compound  symmetry  case  functional  remark  result
SrHOBr  P63mc  -  DFT (PBEsol)  -  static dielectric constant 7.0
rhombohedral Nb3O6Ti  R-3, No. 148  -  r2SCAN+U + spin-orbit coupling  The undoped crystal's own electrons and holes change the coefficient by 10 μV/K or more up to 10¹⁸ per cm³ at 600 K and up to 10²⁰ at 900 K, and the second set's often at heavier doping and lower temperature too. Those values hang on the gap, and on giving electrons and holes the same relaxation time. HSE06 gives these bands a gap of 1.36 eV  undoped conductivity over relaxation time (600 K) 0.0081 ×10¹⁸ per Ω m s; undoped conductivity over relaxation time (900 K) 0.13 ×10¹⁸ per Ω m s
KZnAs  P-6m2  -  r2SCAN+rVV10 shifted to the HSE06 gap  -  refractive index at 589 nm (across c) 3.42; refractive index at 589 nm (along c) 2.29
Pb2Zn3S3Se2  R3m  on the lattice of Hg2Zn3S3Se2  DFT (PBEsol)  without LO-TO splitting  highest zone-center phonon frequency 319 cm-1
tetragonal AlGaSe4Sr (100) surface  P4/nbm, No. 125  11.5 Å film  PET-OMat-S (machine-learned potential)  -  surface energy 0.17 J/m2
triclinic CoO6V2  -  -  r2SCAN+U shifted to the HSE06 gap  -  onset of direct absorption at 1 per μm 2.88 eV; calculated onset above band gap 0.21 eV; onset of direct absorption at 10 per μm 3.27 eV; direct absorption at 589 nm 0.00 per μm; efficiency of an ideal solar cell 0.5 μm thick by direct absorption 5.5 %
trigonal CrCuPt3S5  P3m1, No. 156  -  r2SCAN+rVV10  -  formation energy -0.34 eV/atom
trigonal Ag2F(10-10) on top of orthorhombic CuSbS2(001)  -  -  r2SCAN+rVV10  -  shortest distance across 2.17 Å; interface dipole 0.61 eV